First-principles data

r2SCAN run on Ba3Cu4Si2 (space group C2/m) finished: unit cell volume (18 atoms) = 435.8 Å³, volume per atom = 24.21 Å³
r2SCAN run on Sr2BaS3 (space group C2/m, #12) finished: unit cell volume = 706.2 Å³, number of atoms in the cell = 24
PBEsol run on orthorhombic ZrSrO3 (space group Pnma, #62) finished: unit cell volume = 274.3 Å³, number of formula units Z = 4, volume per atom = 13.71 Å³
vdW-DF2 run on MoNaRbF6 (space group P312, #149) finished: unit cell volume (Z = 1) = 172.1 Å³, volume per atom = 19.12 Å³
MS-B86bl run on CsVCl6 (space group R-3m) finished: unit cell volume (hexagonal axes, Z = 3) = 909.5 Å³, volume per atom = 37.90 Å³
PBEsol run on Zn4CuMn3 (space group Im-3m, #229) finished: unit cell volume = 203.1 Å³, number of formula units Z = 2
r2SCAN run on Pb3GeO5 (space group P21, #4) finished: unit cell volume = 310.3 Å³, number of formula units Z = 2, volume per atom = 17.24 Å³
r2SCAN run on Sc2EuCaO5 (space group Cmcm, #63) finished: unit cell volume (Z = 4) = 461.2 Å³
PET-MAD-S 1.6 (machine-learned potential) run on Zn2SnTe2Se2 (space group P2) finished: unit cell volume (7 atoms) = 202.6 Å³
PBEsol run on MgPbSn2Te4 (space group P2/m) finished: unit cell volume = 244.4 Å³, number of formula units Z = 1, volume per atom = 30.55 Å³
PET-OMat-S+D3(BJ) (machine-learned potential) run on chalcopyrite CuGaSe2 (space group I-42d) finished: unit cell volume (16 atoms) = 347.4 Å³
PBE+D3(BJ) run on RhRuBr6 (space group P-31m, #162) finished: unit cell volume (8 atoms) = 213.6 Å³
r2SCAN run on CuLuPbSe3 (space group Cmcm, #63) finished: unit cell volume (24 atoms) = 565.2 Å³
SevenNet-0 (machine-learned potential) run on Nb2CN (space group Imm2, #44) finished: unit cell volume = 92.17 Å³, number of formula units Z = 2
r²SCAN+rVV10 run on BiBa4P (space group P4/mmm, #123) finished: unit cell volume = 252.5 Å³, number of formula units Z = 1
r2SCAN run on Ir19Ca5P12 (space group P-62m, #189) finished: unit cell volume = 544.3 Å³, number of formula units Z = 1